r²SCAN run on LaSc(AsO4)2 [P-3m1] (remark: has imaginary modes; without LO-TO splitting) finished: maximum zone-center phonon frequency (no LO-TO splitting) = 956 cm-1